{"formula": "Cs2SrCaSb2", "sg": "P-4m2, #115", "xc": "r2SCAN+rVV10 shifted to the HSE06 gap", "calculated absorption edge offset above Eg [eV]": 0.21, "threshold energy for direct absorption of 10 per micrometer [eV]": 2.55, "direct-transition absorption coefficient α(589 nm) [per μm]": 0.00, "theoretical maximum power conversion efficiency of a 0.5 μm thick solar cell from direct absorption [%]": 13.5}
{"formula": "AcCd3P3", "sg": "P63/mmc, #194", "xc": "r2SCAN+rVV10 shifted to the HSE06 gap", "calculated absorption edge offset above Eg [eV]": 0.54, "threshold energy for direct absorption of 10 per micrometer [eV]": 2.38, "direct-transition absorption coefficient α(589 nm) [per μm]": 4.9, "theoretical maximum power conversion efficiency of a 0.5 μm thick solar cell from direct absorption [%]": 19.5}
{"formula": "CaNiCrO(PO4)2", "sg": "Pnma, #62", "xc": "r2SCAN+U shifted to the HSE06 gap", "calculated absorption edge offset above Eg [eV]": 0.38, "threshold energy for direct absorption of 10 per micrometer [eV]": 3.34, "direct-transition absorption coefficient α(589 nm) [per μm]": 0.00, "theoretical maximum power conversion efficiency of a 0.5 μm thick solar cell from direct absorption [%]": 4.6}
{"formula": "C14H10Cl2Cu2N4", "sg": "P21/c", "xc": "r2SCAN+rVV10 shifted to the HSE06 gap", "calculated absorption edge offset above Eg [eV]": 0.04, "threshold energy for direct absorption of 10 per micrometer [eV]": 1.80, "direct-transition absorption coefficient α(589 nm) [per μm]": 27, "theoretical maximum power conversion efficiency of a 0.5 μm thick solar cell from direct absorption [%]": 27.4}
{"formula": "Tl2CdFeF6", "sg": "Immm, #71", "xc": "r2SCAN+U shifted to the HSE06 gap", "calculated absorption edge offset above Eg [eV]": 2.28, "threshold energy for direct absorption of 10 per micrometer [eV]": 5.11, "direct-transition absorption coefficient α(589 nm) [per μm]": 0.00, "theoretical maximum power conversion efficiency of a 0.5 μm thick solar cell from direct absorption [%]": 0.4}
{"formula": "C24H18Cl2N4O2", "sg": "P-1, #2", "xc": "r2SCAN+rVV10 shifted to the HSE06 gap", "calculated absorption edge offset above Eg [eV]": 0.00, "threshold energy for direct absorption of 10 per micrometer [eV]": 2.00, "theoretical maximum power conversion efficiency of a 0.5 μm thick solar cell from direct absorption [%]": 23.5}
{"formula": "Al2CTe", "sg": "I-42d", "xc": "r2SCAN shifted to the HSE06 gap", "calculated absorption edge offset above Eg [eV]": 1.68, "threshold energy for direct absorption of 10 per micrometer [eV]": 3.58, "direct-transition absorption coefficient α(589 nm) [per μm]": 0.017, "theoretical maximum power conversion efficiency of a 0.5 μm thick solar cell from direct absorption [%]": 2.3}
{"formula": "ordered TiI2.5Br0.5", "sg": "Amm2, #38", "xc": "r2SCAN+U+rVV10 shifted to the HSE06 gap", "calculated absorption edge offset above Eg [eV]": 0.21, "threshold energy for direct absorption of 10 per micrometer [eV]": 2.75, "direct-transition absorption coefficient α(589 nm) [per μm]": 0.018, "theoretical maximum power conversion efficiency of a 0.5 μm thick solar cell from direct absorption [%]": 15.3}
{"formula": "Ba3MgUS6", "sg": "R-3c", "xc": "r2SCAN+rVV10 shifted to the HSE06 gap", "calculated absorption edge offset above Eg [eV]": 0.30, "threshold energy for direct absorption of 10 per micrometer [eV]": 3.88, "direct-transition absorption coefficient α(589 nm) [per μm]": 0.00, "theoretical maximum power conversion efficiency of a 0.5 μm thick solar cell from direct absorption [%]": 6.5}
{"formula": "CsLaCdTe3", "sg": "Cmcm", "xc": "r2SCAN+rVV10 shifted to the HSE06 gap", "calculated absorption edge offset above Eg [eV]": 0.18, "threshold energy for direct absorption of 10 per micrometer [eV]": 3.01, "direct-transition absorption coefficient α(589 nm) [per μm]": 0.00, "theoretical maximum power conversion efficiency of a 0.5 μm thick solar cell from direct absorption [%]": 10.1}
{"formula": "Sr2Pt3O8", "sg": "R-3m, #166", "xc": "r2SCAN shifted to the HSE06 gap", "calculated absorption edge offset above Eg [eV]": 0.69, "threshold energy for direct absorption of 10 per micrometer [eV]": 3.92, "direct-transition absorption coefficient α(589 nm) [per μm]": 0.00, "theoretical maximum power conversion efficiency of a 0.5 μm thick solar cell from direct absorption [%]": 5.7}
{"formula": "TlSmP2Se6", "sg": "P21, #4", "xc": "r2SCAN+rVV10 shifted to the HSE06 gap", "remark": "4f levels left out", "calculated absorption edge offset above Eg [eV]": 0.31, "threshold energy for direct absorption of 10 per micrometer [eV]": 2.84, "direct-transition absorption coefficient α(589 nm) [per μm]": 0.00, "theoretical maximum power conversion efficiency of a 0.5 μm thick solar cell from direct absorption [%]": 12.2}